DFT results

| crystal | symmetry | case | functional | remark | result |
|---|---|---|---|---|---|
| Tb2CoS2O14Te2 | P-1 | - | r2SCAN+U | - | second-order elastic constant C44 39.5 GPa; second-order elastic constant C55 40.2 GPa; second-order elastic constant C66 25.2 GPa; second-order elastic constant C14 7.6 GPa; second-order elastic constant C15 -12.6 GPa; second-order elastic constant C16 18.2 GPa |
| Mo4O24P5 | Cc | - | r2SCAN+U | - | electron effective mass in a direction tilted 12 degrees from the perpendicular to the ab plane 15 m_0; m_e* along b 24 m_0; electron effective mass at 12° from the a axis 39 m_0 |
| TaZrBiO6 | P-31c | - | r2SCAN | - | electron Fröhlich coupling constant 2.57; stabilisation energy of the electron polaron 173 meV; polaron-renormalized electron effective mass 1.5 m_0; hole Fröhlich parameter α_h 2.08; binding energy E_pol of a hole polaron 138 meV; polaron effective mass m_p* (holes) 0.86 m_0 |
| Zn2FeWO6 | P21/c | - | r2SCAN+U | - | average Bader volume of Zn 9.3 Å3; average Bader volume of Fe 9.7 Å3; average Bader volume of W 8.4 Å3; average Bader volume of O 11.6 Å3 |
| In3Y2 | Fdd2 | - | r2SCAN | - | defect-free London length λ_L calculated with r2SCAN, including the spin-orbit correction if any 81 nm; clean-limit coherence length (r2SCAN, with any SOC correction) 886 nm; λ⟨ω²⟩ 65.7 meV²; Allen-Dynes logarithmic average frequency ω_ln (r2SCAN, any SOC correction included) 10.2 meV |
| MgNa6S4 | P63mc | F dopant on a S site, growth environment most conducive to this defect, lattice site 6c (0.19, 0.81, 0.6) | r2SCAN with HSE06 band edges | - | defect formation energy at mid-gap 0.07 eV |
| Ta3N5 | Cmcm | -0.5% biaxial strain in the (100) plane | CHGNet 0.3.0 (machine-learned potential) | - | energy relative to the unstrained structure 0.600 meV atom⁻¹; average of the two in-plane principal stresses (tension taken as positive) -1.502 GPa |
| Bi3LaSe6 | P21/m | vacant Se site, 2e site at (0.57, 0.25, 0.4), most favorable growth conditions for the defect | r2SCAN+rVV10 with HSE06 band edges | further charges may be stable | defect formation energy at mid-gap 1.26 eV |
| VNb4N5 | P63/mmc | (10-12) surface plane | r2SCAN | - | surface energy 2.76 J m⁻² |
| Ca5PbTe6 | C2/m | - | r2SCAN+rVV10 | - | NN Ca–Te separation 3.15 Å; NN Pb–Te separation 3.23 Å |
| zircon-type VScO4 | I41/amd | at 6 GPa | r2SCAN | - | min. optical phonon freq. at Γ (imag. as negative) 68.48 cm⁻¹ |
| hexagonal CdTe | - | - | r2SCAN+rVV10 | - | compressive thermal stress along a per unit temperature rise in a fixed cell at 300 K 0.57 MPa/K; compressive thermal stress along b per unit temperature rise in a fixed cell at 300 K 0.57 MPa/K; ∂P_c/∂T at constant strain at 300 K 0.58 MPa/K |
| amorphous Sn69Ga31 oxide | - | - | r2SCAN+rVV10 | a learned potential made the glass; this method failed its lab check; its conductivities tend to be low | Allen–Feldman thermal conductivity κ_AF at T = 100 K 0.447 W m⁻¹ K⁻¹; Allen–Feldman thermal conductivity κ_AF at T = 150 K 0.602 W m⁻¹ K⁻¹; Allen–Feldman thermal conductivity κ_AF at T = 200 K 0.710 W m⁻¹ K⁻¹; Allen–Feldman thermal conductivity κ_AF at T = 250 K 0.787 W m⁻¹ K⁻¹; Allen–Feldman thermal conductivity κ_AF at T = 400 K 0.908 W m⁻¹ K⁻¹; Allen–Feldman thermal conductivity κ_AF at T = 500 K 0.945 W m⁻¹ K⁻¹ |
| Cd2LuSbO6 | R3 | - | r2SCAN | - | electron DOS effective mass 0.28 m_0; N_c at 300 K 3.6e+18 per cm³; CB1–CB2 separation 3.13 eV; m_h* 3.9 m_0; hole density-of-states effective mass 5.9 m_0; VB effective density of states at 300 K 3.6e+20 per cm³ |
| AlAuMg | Pnma | - | r2SCAN | - | Mg-site V_zz 0.82 ×10²¹ V/m²; η of the EFG at Mg 0.15; magnitude of the Mg quadrupole coupling constant 3.96 MHz; Mg NQR frequency ν_NQR (highest line) 1.18 MHz; Al-site V_zz -1.08 ×10²¹ V/m²; η of the EFG at Al 0.33 |
| Cd5S2Se3 | Imm2 | - | PET-MAD-S 1.6 (machine-learned potential) | - | min. optical phonon freq. at Γ (imag. as negative) 33.20 cm⁻¹ |